Computed values

LAK gives scheelite-type MoCaO₄ a polycrystalline shear modulus G of 43.3 GPa, a polycrystalline Young's modulus E of 112 GPa, a Poisson's ratio (polycrystalline average) of 0.291, a second-order elastic constant C11 of 157 GPa, a second-order elastic constant C12 of 66.6 GPa and a second-order elastic constant C13 of 55.3 GPa. Measurements on MoCaO4 (I41/a) find a shear modulus of 39.9 GPa (powellite, single crystal, 298 K, isotropic average), a Young's modulus of 103 GPa, a Poisson's ratio of 0.29, a C11 of 144.7 GPa (tetragonal, single crystal, 298 K), a C12 of 64.8 GPa (single crystal, 293 K) and a C13 of 46.6 GPa (tetragonal, single crystal, 298 K).

r2SCAN+rVV10 shifted to the HSE06 gap gives N₂H₈PuCl₆ (space group Fm3̄m) a lowest photon energy with direct absorption coefficient α_dir ≥ 10 μm⁻¹ of 4.90 eV, an α at 589 nm (direct transitions only) of 0.00 per μm and an ideal solar conversion efficiency of a 0.5 micron thick PV cell without phonon-assisted absorption of 1.2 %.

r2SCAN predicts that EuCa₂SbO₆ (space group Pc) has a Bader volume averaged over Ca sites of 11.6 Å^3, a Bader volume averaged over Eu sites of 15.4 Å^3, a Bader volume averaged over Sb sites of 8.8 Å^3 and a Bader volume averaged over O sites of 14.2 Å^3.

r2SCAN+U+rVV10 shifted to the HSE06 gap predicts that MoTlBr₆ (space group P1̄) has a refractive index at 38° from [001] at a wavelength of 589 nm of 2.24, a refractive index n at 52° from [010] (λ = 589 nm) of 2.44 and a refractive index at 589 nm in a direction 22° from the a axis of 2.55.

r2SCAN+rVV10 with HSE06 band edges predicts that I4/mmm Ba2ZrS4(001) on R-3m SrZrN2(10-14) has a valence band offset of Ba₂ZrS₄ with respect to SrZrN₂ of -0.95 eV and a conduction band offset of Ba₂ZrS₄ with respect to SrZrN₂ of -0.73 eV.

perturbation theory (r2SCAN) gives GaAg₂BO₄ (space group I4̄) a clamped-ion permittivity ε_∞ used for AMSET transport calculations of 4.5.

LAK gives Ba2YCu3O7 (space group Pmmm) a longitudinal sound speed of 5.63 km/s, a transverse sound speed c_T of 3.12 km/s and a Debye temperature T_D of 425 K. In the lab, Ba2YCu3O7 (Pmmm) shows a longitudinal speed of sound of 4.2 km/s (ceramic, 300 K), a transverse speed of sound of 2.6 km/s (ceramic, 300 K) and a Debye temperature of 410 K (calorimetric, C/T vs T^2 fit, T^2 = 25-81 K^2, Schottky part omitted, low-temperature specific heat).

r2SCAN+rVV10 predicts that InRb₃S₃ (space group C2/m) (at a temperature of 300 K) has a cubic-to-harmonic force ratio in percent at classical thermal displacements of 23, a % of heat-carrying phonon scattering from 4ph processes of 13 and a percent of lattice heat conduction due to interband phonon tunneling of 22.